When MgZrBr3Cl3 in P-31m, trigonal is calculated with GGA-PBE, the magnetic moment per formula unit is 0.00 μB.

When Cs2HgSnPo4 in I-42m is calculated with r2SCAN+rVV10, the magnetic moment per formula unit is 0.00 μB.

When MnHgS2 in P3m1, trigonal is calculated with HISS (remark: another spin order may be lower), the magnetic moment per formula unit is 5.0 μB.

When SbPO4 in P2_1/m, monoclinic is calculated with BEEF-vdW, the magnetic moment per formula unit is 0.00 μB.

When RuAlCl6 in R-3m is calculated with PBEsol+SOC (remark: not the ground state), the magnetic moment per formula unit is 0.00 μB.

When Zr3Au4Zn2 in C2/m, monoclinic is calculated with r²SCAN, the magnetic moment per formula unit is 0.01 μB.

We ran r²SCAN on Cs3SnF5 in Ibam, orthorhombic and found that its magnetic moment per formula unit is 0.00 μB.

We ran PBE+U on LiV2OF7 in Cm (remark: another spin order may be lower) and found that its magnetic moment per formula unit is 2.00 μB.

We ran r²SCAN on Lu2PtH2 in P-3m1, trigonal and found that its magnetic moment per formula unit is 0.00 μB.

When CaW2Al4 in I4/mmm is calculated with r²SCAN, the magnetic moment per formula unit is 0.00 μB.

When V3Si2O8 in P2_1/c, monoclinic is calculated with HSE, the magnetic moment per formula unit is 0.00 μB.

When Fe6CoNi3 in Amm2, orthorhombic is calculated with GGA-PBEsol (remark: another spin order may be lower), the magnetic moment per formula unit is 17.40 μB.

When La3Au4 in R-3, rhombohedral is calculated with r²SCAN, the magnetic moment per formula unit is 0.00 μB.

When Gd3Ni3IrGa2 in Imma, orthorhombic is calculated with r²SCAN (remark: the magnetic order is undecided), the magnetic moment per formula unit is 21.8 μB.

We ran GGA-PBE on AuCr2RuO4 in C2/m, monoclinic (remark: not the ground state) and found that its magnetic moment per formula unit is 7.41 μB.

When Mn2InSn in P4/mmm is calculated with rev-vdW-DF2 (remark: not the ground state), the magnetic moment per formula unit is 5.94 μB.